Ti₃Ru [#71] by DFT (r2SCAN) => closest Ti–Ru contact distance 2.57 angstrom
Hg₆S₄SeTe [#156] by PET-OMat-S (machine-learned potential) => lowest Γ-point phonon frequency excluding acoustic modes (imaginary reported as negative) 14.95 cm^-1